Calculated properties

[r2SCAN meta-GGA] orthorhombic cesium orthovanadate [Imm2]: unit-cell volume (16 atoms) = 384.0 Å³